{"compound": "PtPdSi", "space_group": "F-43m", "method": "GGA-PBEsol", "calculated E_gap [eV]": 0.00}
{"compound": "monoclinic Ba₂IN₂", "space_group": "No. 15", "method": "GGA-PBEsol", "remark": "without LO-TO splitting", "top zone-centre optical mode [cm-1]": 1306}
{"compound": "cubic H₄MgNiYb", "space_group": "No. 198", "method": "r²SCAN", "electronic dielectric constant": 11.0, "lattice contribution to the permittivity ε_latt": 30.9, "optical refractive index": 3.32, "birefringence": 0.000, "reflectance in the transparent region below the gap": 0.288, "electronic part of the polarisability (α_el) [Å³ per formula unit]": 13.2}
{"compound": "monoclinic HI₂K", "space_group": "No. 14", "method": "r2SCANh", "electronic dielectric constant": 2.92, "frequency of the lowest Γ-point optical mode [cm-1]": 15, "highest zone-centre phonon wavenumber with the longitudinal-optical (LO) correction [cm-1]": 1648}
{"compound": "tetragonal AlAuTe₂", "space_group": "No. 84", "system": "Al_Te defect", "method": "r2SCAN+rVV10 with HSE06 band edges", "remark": "further charges may be stable; From another starting structure this defect rearranged the whole cell, so a lower form exists, its energies are upper limits, and its levels may be wrong", "number of unpaired electrons in the +3 charge state": 0.00, "number of unpaired electrons in the +1 charge state": 0.00, "number of unpaired electrons in the -1 charge state": 0.00, "number of unpaired electrons in the -2 charge state": 1, "number of unpaired electrons in the -3 charge state": 0.00}
{"compound": "tetragonal As₂Bi₂Pd₇Sn", "space_group": "No. 139", "method": "HSE", "calculated E_gap [eV]": 0.00}
{"compound": "monoclinic O₆Pd₂Sn", "space_group": "No. 12", "method": "HSE", "calculated energy band gap of an isolated layer [eV]": 3.30}
{"compound": "tetragonal Cu₃HgTi₄", "space_group": "No. 139", "method": "BEEF-vdW", "formation energy [eV/atom]": 0.07}
{"compound": "tetragonal Cs₂H₂Pt", "space_group": "No. 139", "method": "vdW-DF2", "remark": "doubtful", "hole effective mass (harmonic mean over directions) [mₑ]": 2.977}
{"compound": "triclinic Au₁₃Pt₂", "space_group": "No. 2", "method": "r²SCAN", "mean Bader atomic volume of platinum [Å^3]": 17.3, "mean Bader atomic volume of gold [Å^3]": 17.2}
{"compound": "monoclinic ordered Mg₀.₅Zn₀.₅Te", "space_group": "No. 8", "method": "r2SCAN+rVV10", "shear modulus G [GPa]": 17.0, "elastic modulus [GPa]": 45.3, "negative ratio of transverse to axial strain": 0.33, "volumetric mass density [g cm⁻³]": 4.66, "K [GPa]": 44.3, "A_U": 0.20}
{"compound": "orthorhombic NiRb₂Se₄Ta", "space_group": "No. 70", "method": "r2SCAN+rVV10", "shortest Ni–Se bond length [angstrom]": 2.39, "shortest Ta–Se bond length [angstrom]": 2.41, "shortest Rb–Se bond length [angstrom]": 3.53}
{"compound": "tetragonal GeHfTe", "space_group": "No. 129", "method": "r2SCAN + spin-orbit coupling", "remark": "The undoped crystal's own electrons and holes change the coefficient by 10 μV/K or more up to 10²¹ per cm³ at 300 K, up to 10²¹ at 600 K and up to 10²¹ at 900 K, and the second set's often at heavier doping and lower temperature too. Those values, of which some even have their sign reversed, hang on the overlap, and on giving electrons and holes the same relaxation time. r2SCAN can close a real gap. HSE06 gives these bands no gap", "Seebeck tensor component S_aa at room temperature without doping [uV/K]": -3, "Seebeck tensor component S_aa at 600 K without doping [uV/K]": -4, "Seebeck tensor component S_aa at 900 K without doping [uV/K]": 0, "intrinsic c-axis thermopower at room temperature [uV/K]": -13, "intrinsic c-axis thermopower at 600 K [uV/K]": -24, "intrinsic c-axis thermopower at 900 K [uV/K]": -27}
{"compound": "orthorhombic AlAuPr", "space_group": "No. 62", "method": "r²SCAN", "elastic constant C11 [GPa]": 144, "elastic constant C12 [GPa]": 47.2, "elastic constant C13 [GPa]": 66.0, "elastic constant C22 [GPa]": 145, "elastic constant C23 [GPa]": 73.8, "elastic constant C33 [GPa]": 101}
{"compound": "orthorhombic CuNi₅Zn₆", "space_group": "No. 65", "method": "r²SCAN", "imaginary part of the interband dielectric function at 0.5 eV": 34, "imaginary part of the interband dielectric function at 0.75 eV": 15, "imaginary part of the interband dielectric function at 1 eV": 14, "imaginary part of the interband dielectric function at 1.25 eV": 16, "imaginary part of the interband dielectric function at 1.5 eV": 15, "imaginary part of the interband dielectric function at 2 eV": 10}
{"compound": "Bi2Se2S", "space_group": "Pnma", "system": "S on Se's site, site 4c at 0.22 0.25 0.3, in the growth that favours it most", "method": "r2SCAN+rVV10 with HSE06 band edges", "remark": "further charges may be stable", "formation energy E_f of the defect with charge +2 for a Fermi level at the top of the valence band [eV]": -0.46, "formation energy E_f of the defect with charge 0 for a Fermi level at the top of the valence band [eV]": 0.03}